First-principles data

Calculations on Hg1 P1 Sb1 (P3m1) (for T = 300 K) with r2SCAN+rVV10 yield a 50% thermal conductivity accumulation frequency at 100 nm grain size of 51 cm^-1 and a 90% thermal conductivity accumulation frequency at 100 nm grain size of 218 cm^-1.
Calculations on Sr2Cu3O5 (Immm) with r2SCAN shifted to the HSE06 gap yield a refractive index n along [100] at λ = 589 nm of 2.11, a b-axis refractive index at 589 nm of 3.26 and a refractive index for 589 nm light polarised parallel to the c-axis of 2.77.
With r2SCAN, we obtain for YbGa2H2 (P-3m1) a maximum ρλ over the transport axes of 59.0 ×10⁻¹⁶ Ω m².
With r2SCAN, we obtain for orthorhombic DyAlO₃ (remark: 4f moments left out) a net magnetic moment μ of 0.00 μB/atom.
Calculations on VW (Cmmm) with r2SCAN yield a mean V Bader volume of 11.1 Å³ and a mean W Bader volume of 18.1 Å³.
With r2SCAN+rVV10, we obtain for Al1 Ge1 Te3 (Cmc2₁) an enthalpy of formation of -0.22 eV/atom.
Calculations on Cu1 Er1 Sb2 (P4/nmm) with r2SCAN yield an interband imaginary permittivity ε″ at 3 eV of 20 and an interband imaginary permittivity ε″ at 5 eV of 8.7.
With r2SCAN, we obtain for a Co2 Ge3 Y3(010) slab (Cmcm) (outermost layer 2 Y, subsurface 2 Ge) a Δz of surface Y (positive away from the slab center) of -0.12 Å.
Calculations on an interstitial H atom in Na3 O3 Sb1 (I-43m) with r2SCAN with HSE06 band edges yield a PL band width W(300 K) for hole capture by the 0 state of 0.68 eV.
Calculations on electrons in 2H-WSe2 (P63/mmc) with r2SCAN+SOC (remark: The undoped crystal's own electrons and holes change the coefficient by 10 μV/K or more up to 10¹⁸ per cm³ at 900 K, and the second set's often at heavier doping and lower temperature too. Those values hang on the gap, and on giving electrons and holes the same relaxation time. r2SCAN usually makes a gap too narrow. HSE06 gives these bands a gap of 1.40 eV) yield a thermopower S with 1e+18 carriers/cm³ at 600 K of -661 μV K⁻¹, a thermopower S with 1e+19 carriers/cm³ at 600 K of -463 μV K⁻¹, a thermopower S with 1e+20 carriers/cm³ at 600 K of -270 μV K⁻¹ and a thermopower S with 1e+21 carriers/cm³ at 600 K of -111 μV K⁻¹.
With an optimally tuned hybrid (PBE-based), we obtain for Al2 Sn1 Te1 (I-42d) an optimally tuned short-range exact-exchange fraction of 25.8 % and a spread of the Wannier function used for tuning of 5.02 Å².
Calculations on Li1 Na1 Pu2 S4 (Cmcm) with r2SCAN yield a splitting between the top valence band and the next same-spin band of 0.00 eV.
Calculations on S6 Te2 Ti1 W3 (Imm2) with HSE06+D3(BJ) yield a volume per atom of 18.6 A^3/atom.
Calculations on TiNBr/SnSe₂ bilayer with r2SCAN+rVV10 with HSE06 band edges yield a band offset CBM(top layer) − CBM(bottom layer) of -0.283 eV.
With r2SCAN, we obtain for a sheet of CdSnSCl2 (Cmcm) (2 layers) an effective mass of electrons of 0.59 m0.
Calculations on Ba3Ag2Zn9 (Immm) with r2SCAN yield an electric field gradient Vzz at Ag of 11.0 ×10²¹ V/m² and an Ag quadrupolar asymmetry parameter ηQ of 0.23.
With HSE06, we obtain for an isolated sheet of F1 Mn1 S5 (P1) (2 layers thick) (remark: doubtful) a vacuum work function of 5.83 eV.
With r2SCAN, we obtain for B3 Ho1 (Pmc2₁) a relative mass increase Δm/m0 for the first Mg uptake step of 36.9 %.
With r2SCAN+rVV10, we obtain for C₁₈H₁₂N₂O (Pc) an energy above hull (E_hull) of 199 meV per atom, a cohesive energy of the solid of 5.46 eV/atom and a D_calc of 1.46 g/cc.
Calculations on a Cu1 Nd3 S7 Sn1(0001) slab (P6₃) (outermost layer S, subsurface 3 Nd and, on the other side, outermost layer Sn, subsurface 3 S) with r2SCAN yield a mean surface excess energy per unit area of 0.75 J/m² and a mean tensile surface stress averaged over in-plane directions of 0.7 N/m.
Calculations on Zn3Cd5Se4Te4 (Cm) with PET-OMat-S (machine-learned potential) yield a lowest optical-branch frequency at the BZ center (negative for an imaginary mode) of 26.29 cm^-1.
Calculations on Hg vacancy in HgZn2S3 (Fdd2) with r2SCAN with HSE06 band edges yield an E_ZPL (electron capture, initial charge -1) of 1.29 eV, a Franck–Condon relaxation energy on electron trapping by the -1 charge state of 0.36 eV, an avg. phonon energy (e⁻ capture at q = -1) of 24 meV, a lower-bound Huang-Rhys factor for capture of an electron by the defect with charge -1 of 14.8, a classical electron capture barrier for charge state -1 of 0.60 eV and a luminescence band maximum for radiative capture of an electron by the defect with charge -1 of 0.93 eV.
Calculations on Fe1 Hf1 Mn1 Zr1 (F-43m) with r2SCAN yield a 5d orbital population per Hf atom (occupied states) of 3.2, a centroid of the occupied Hf 5d PDOS (EF = 0) of -2.05 eV, a 4d orbital population per Zr atom (occupied states) of 3.2, a centroid of the occupied Zr 4d PDOS (EF = 0) of -2.08 eV, a 3d orbital population per Mn atom (occupied states) of 5.6 and a centroid of the occupied Mn 3d PDOS (EF = 0) of -2.87 eV.
Calculations on Cd1 Ge1 Li2 S2 Se2 (C2) with r2SCAN yield an effective mass of electrons of 0.23 m0.